Simulation summary

We ran DFT-r2SCAN on Pt2CuAu (C2/m) and found that its volume of the unit cell (Z = 2) is 119.8 Å³.